Calculated properties

Measurements on GaO(OH) (α, Pnma) find an optical gap of 5.27 eV (direct allowed transition, sol-gel dip-coated film on quartz, UV-VIS absorption). We ran G0W0@r²SCAN on alpha-gallium oxide hydroxide (Pnma) and found that its quasi-particle gap from single-shot GW is 6.44 eV. When HgRb2Te2 (Ibam) is calculated with G0W0@r²SCAN, the quasi-particle gap from single-shot GW is 2.54 eV. We ran G0W0@r²SCAN on PbBa2B6O12 (R-3c) and found that its quasi-particle gap from single-shot GW is 6.67 eV. We ran G0W0@r²SCAN on Sn6GeO8 (F-43m) and found that its quasi-particle gap from single-shot GW is 2.84 eV.